First-principles data

r2SCAN+rVV10 run on Sn2SSe3 in Pmm2 finished: conventional cell volume = 314.0 Å³, number of formula units Z = 2
AM05 run on SnMgPbS3 in Imm2 finished: volume of the conventional unit cell = 277.3 Å³, number of formula units Z = 2, volume per atom = 23.11 Å³
DFT-LDA run on Sb2Te2Se in Immm finished: cell volume V = 301.1 Å³, number of formula units Z = 2
DFT (PBEsol) run on Rb2CuNiF6 in Fm-3m (remark: doubtful) finished: cell volume (40 atoms) = 530.1 Å³